1. Ru$_{3}$Al$_{2}$Si [Cmmm]: DFT (r2SCAN) elastic constant (C44) 138 GPa, elastic constant (C55) 130 GPa, elastic constant (C66) 127 GPa
2. Cu$_{3}$Cr$_{4}$Ti$_{2}$Se$_{12}$ [C2/c]: hybrid DFT (HSE06) calculated band gap 0.00 eV
3. Sc$_{2}$InY$_{2}$N$_{5}$ [C2/m]: TASK calculated smallest direct gap 2.085 eV
4. Ca8Rh3Pt2 [Cmmm]: DFT (r2SCAN) electrons per atom (filled shells, Rh 4d) 9.0, band centre from the Fermi level (filled shells, Rh 4d) -1.46 eV, electrons per atom (filled shells, Pt 5d) 9.6, band centre from the Fermi level (filled shells, Pt 5d) -2.81 eV
5. CuAuGaAlTe$_{4}$ [I$\bar{4}$], temperature: 300: DFT (r2SCAN) lattice thermal conductivity in its best direction at 300 K by the Boltzmann equation in r2SCAN 1.55 W/(m K), mean lattice thermal conductivity with one isotope of each element at 300 K by the Boltzmann equation in r2SCAN 1.43 W/(m K), share of the heat-carrying phonons' scattering that is by four-phonon collisions at 300 K by the Boltzmann equation in r2SCAN 23.6 %, free path beyond which half of the heat is carried at 300 K by the Boltzmann equation in r2SCAN 97.5 nm, lattice thermal conductivity along a at 300 K by the Boltzmann equation in r2SCAN 1.55 W/(m K), lattice thermal conductivity along b at 300 K by the Boltzmann equation in r2SCAN 1.55 W/(m K)
6. Ra$_{2}$Pt$_{3}$O$_{8}$ [C2/m]: DFT (r2SCAN) energy of formation -1.38 eV/atom
7. Ga$_{2}$Te$_{5}$ [Cmc2$_{1}$]: r²SCAN+rVV10 and r²SCAN largest shear thickness coupling k2 21.1 %, largest clamped film e31f 1.34 C/m², largest harvesting figure 3.6 GPa
8. ScNb$_{2}$Ga$_{2}$ [P4/mbm]: DFT (r2SCAN) mean Bader basin volume (Sc) 11.6 Å³, mean Bader basin volume (Nb) 19.2 Å³, mean Bader basin volume (Ga) 19.1 Å³
9. Ba$_{2}$WO$_{3}$F$_{4}$ [Cc]: DFT (r2SCAN) (remark: signs depend on the cell's orientation) Pockels coefficient (r51) 1.13 pm/V, Pockels coefficient (r62) -0.25 pm/V, Pockels coefficient (r11) 0.19 pm/V, Pockels coefficient (r13) 0.00 pm/V
10. CuFeI$_{4}$ [I$\bar{4}$]: hybrid DFT (HSE06) calculated band gap 1.79 eV
11. YB$_{6}$(110)/BaSrTi$_{2}$O$_{6}$(100) [perovskite (110)]: r²SCAN+rVV10 shortest distance across 1.38 Å, interface dipole 1.33 eV
12. K$_{3}$Au$_{3}$As$_{2}$ [R$\bar{3}$m]: r²SCAN+rVV10 rms displacement at 298 K (K, c) 0.162 Å, rms displacement at 298 K (K, perpendicular to c) 0.170 Å, rms displacement at 298 K (Au, c) 0.154 Å, rms displacement at 298 K (Au, perpendicular to c) 0.134 Å, rms displacement at 298 K (As, c) 0.116 Å, rms displacement at 298 K (As, perpendicular to c) 0.137 Å
13. Bi$_{2}$Sb$_{4}$O$_{8}$S [P$\bar{1}$]: DFT (PBEsol) calculated band gap 1.53 eV
14. ordered In$_{0.75}$Al$_{0.25}$Sb$_{0.75}$As$_{0.25}$ [Cm], -0.5% axial strain in the [100] direction: DFT (LDA) energy relative to the unstrained cell 0.172 meV/atom, uniaxial stress, positive in tension -0.334 GPa
15. Rb$_{2}$Mn$_{3}$S$_{4}$ [Ibam]: r²SCAN+rVV10 mean Bader charge (Rb) 0.82 e, mean Bader charge (Mn) 1.12 e, mean Bader charge (S) -1.25 e
16. PdGa$_{2}$Sn [P2$_{1}$/m]: DFT (r2SCAN) field gradient Vzz (Pd) -2.95 ×10²¹ V/m², field gradient's asymmetry (Pd) 0.28, quadrupole coupling size (Pd) 47.0 MHz, highest NQR line (Pd) 13.9 MHz, field gradient Vzz (Ga) 4.76 ×10²¹ V/m², field gradient's asymmetry (Ga) 0.73
17. β-GaO(OH) [Pmn21]: DFT (r2SCAN) bulk modulus 153 GPa
18. Pd$_{4}$Cu$_{3}$Al$_{2}$ [P$\bar{3}$m1]: DFT (r2SCAN) electrons per atom (filled shells, Pd 4d) 9.4, band centre from the Fermi level (filled shells, Pd 4d) -3.58 eV, electrons per atom (filled shells, Cu 3d) 9.8, band centre from the Fermi level (filled shells, Cu 3d) -2.73 eV, electrons per atom (filled shells, Al 3p) 2.2, band centre from the Fermi level (filled shells, Al 3p) -4.09 eV
19. YMnRuSi2 [I-4m2]: DFT (r2SCAN) electrons per atom (filled shells, Y 4d) 2.2, band centre from the Fermi level (filled shells, Y 4d) -2.71 eV, electrons per atom (filled shells, Mn 3d) 5.7, band centre from the Fermi level (filled shells, Mn 3d) -2.76 eV, electrons per atom (filled shells, Ru 4d) 7.5, band centre from the Fermi level (filled shells, Ru 4d) -2.67 eV
20. a-(ZnO)$_{0.773}$(In$_{2}$O$_{3}$)$_{0.227}$: r²SCAN+rVV10 (remark: a learned potential made the glass) density 6.09 g/cm³
21. In$_{2}$AlN$_{3}$ [Cmc2$_{1}$]: r²SCAN+rVV10 calculated band gap 1.05 eV
22. FrTl$_{2}$In [P2$_{1}$/m]: DFT (r2SCAN) mean Bader basin volume (Fr) 47.3 Å³, mean Bader basin volume (Tl) 37.1 Å³, mean Bader basin volume (In) 32.7 Å³
23. SrRhIrP2 [I-4m2]: DFT (r2SCAN) absorption of a small sphere in water (400 to 700 nm) 18 μm²/μm³, absorption of a small sphere in water (700 to 1350 nm) 9.5 μm²/μm³
24. Nb8Ru [I4/mmm]: r²SCAN with the coupling to phonons Sommerfeld coefficient γ in r2SCAN, with any correction for spin-orbit coupling 33.60 mJ/(mol K²)
25. CuZn2GaTe4 [I-42m], (001) surface, ending in half a plane of Zn over 2 Te: r²SCAN+rVV10 tensile surface stress averaged over directions 0.0 N/m
26. RbSiH$_{3}$ [P2$_{1}$/m]: DFT (r2SCAN) bulk over shear modulus 1.59, longitudinal sound speed 3.21 km/s, transverse sound speed 1.87 km/s, mean sound speed 2.08 km/s, Debye temperature 235 K, minimum lattice thermal conductivity 0.56 W/(m K)
27. SrPa2S6 [P-31m]: r²SCAN+rVV10 shifted to the HSE06 gap onset of direct absorption at 1 per μm 3.04 eV, calculated onset above band gap 0.12 eV, onset of direct absorption at 10 per μm 3.16 eV, direct absorption at 589 nm 0.00 per μm, efficiency of an ideal solar cell 0.5 μm thick by direct absorption 4.2 %
28. NaGdCoWO6 [P21]: r²SCAN+U energy above hull 0.0 meV/atom, density 7.39 g/cm³
29. FrVP$_{2}$S$_{7}$ [C2]: r²SCAN+rVV10 electron density of states mass 8.2 m_e, effective density of conduction states at 300 K 5.9e+20 per cm³, distance to the next conduction band of its spin 0.93 eV, hole mass 5.1 m_e, hole density of states mass 3.6 m_e, effective density of valence states at 300 K 1.7e+20 per cm³
30. Ca$_{2}$IrPt$_{3}$Ge$_{4}$ [P$\bar{4}$m2]: DFT (r2SCAN) electrons per atom (filled shells, Ge 4p) 3.0, band centre from the Fermi level (filled shells, Ge 4p) -4.11 eV
31. CaLa$_{2}$Fe$_{3}$O$_{9}$ [Pnma]: r²SCAN+U mean electron mass 0.90 m_e
32. Sc$_{5}$Ta$_{2}$C$_{6}$Br [R$\bar{3}$m]: DFT (r2SCAN) bulk modulus 166 GPa